First-principles data

a Mo<sub>2</sub>B contact on Si(110) was studied in r²SCAN with HSE06 band edges (remark: this method failed its lab check), where its electron Schottky barrier equals 0.45 eV and its hole Schottky barrier equals 0.67 eV.